DFT results

According to DFT (r2SCAN), F6Rb2Th [P-62m] has a shear modulus of 20.4 GPa, a Young's modulus of 53.6 GPa, a Poisson ratio of 0.31, a density of 5.50 g/cm³, a hydrostatic bulk modulus of 46.6 GPa and a universal anisotropy index of 0.88. At the DFT (r2SCAN) level, AuIrSc2 [P4/mmm] shows a colour CIELAB (L*) of 71, a colour CIELAB (a*) of 7, a colour CIELAB (b*) of 12 and a colour CIELAB (C*) of 14. According to r2SCAN+rVV10, a-Bi0.53Pb0.33Ta0.14O1.475 (remark: a learned potential made the glass) has a mean Born charge (Bi) of 3.81 e, a mean Born charge (O) of -2.56 e, a mean Born charge (Pb) of 2.94 e and a mean Born charge (Ta) of 5.46 e. According to r2SCAN with HSE06 band edges, v(Zn) in As4Ga4SZn [R3m] (defect formation energy minimized over growth conditions) has a formation energy with Fermi level at valence band top (charge 0) of 1.63 eV, a formation energy with Fermi level at valence band top (charge -1) of 1.66 eV and a formation energy with Fermi level at valence band top (charge -2) of 1.81 eV. According to DFT-PBEsol, the (010) surface of CaLaNiCu [Amm2] (7.9 Å film) has a surface energy of 1.01 J/m2. At the r2SCAN + SOC level, TlY2F7 [Cmmm] shows a valence spin splitting of 0.00 meV, a valence spin splitting coefficient α of 0.00 eV Å, a conduction spin splitting of 0.00 meV and a conduction spin splitting coefficient α of 0.00 eV Å. According to DFT (r2SCAN), LiCaN [Pnma] has a highest polar longitudinal frequency of 591 cm-1. According to DFT (r2SCAN), Ga4PdRh2Y [R-3m] has an interband ε2 (3 eV) of 11 and an interband ε2 (5 eV) of 6.8. At the DFT (r2SCAN) level, CoFeScTi [F-43m] shows a shear modulus of 73.2 GPa, a Young's modulus of 183 GPa, a Poisson ratio of 0.25, a density of 6.14 g/cm³, a hydrostatic bulk modulus of 124 GPa and a universal anisotropy index of 0.26. According to r2SCAN+rVV10, TlCuMnTe2Se [P21/m] has a states at the Fermi level per eV per atom of its element (Se 4p) of 0.43. According to PBEsol+DMFT, GaNiSe2 [Amm2] has a calculated band gap of 0.00 eV. According to DFT-PBEsol, Li2PbS3 [Imm2] (remark: doubtful: two programs disagree under PBEsol) has a hole mass (harmonic mean over directions) of 0.785 m_e. At the DD-RSH-CAM level, F vacancy in Sr2TeF2 [I4/mmm] shows a transition level above valence band (+1/0) of 1.98 eV, a transition level below conduction band (+1/0) of 1.91 eV, a transition level above valence band (0/-1) of 3.33 eV and a transition level below conduction band (0/-1) of 0.56 eV. According to DFT (r2SCAN), Be(i) in copper manganese arsenide [Pnma] has a volume that one added Be atom takes up of 9.7 Å³ and a change of the cell's net moment with one Be atom added of 0.54 μB. According to DFT-PBEsol, AgBaIn2 [R3m] has a calculated band gap of 0.00 eV. According to r2SCAN+rVV10, Bi2La4N2Se [C2/m] has a bulk modulus of 39 GPa.